Simulation summary

[PBEsol, with HSE06's band energies] NdCdAsO (space group P4/nmm, tetragonal): share of electron resistivity from LA and TA phonon scattering (nearest 5%) = 0.00 %, τm (electrons) = 37 fs, best-axis electron mobility from a full-matrix-element calculation = 290 cm²/(V s), magnitude of the Seebeck coefficient at an electron concentration of 10¹⁸ cm⁻³ in that model = 280 μV K⁻¹, n-type density-of-states effective mass from HSE06 bands = 0.24 m_e, in-plane (basal) mobility of electrons in a uniaxial crystal = 290 cm²/(V s)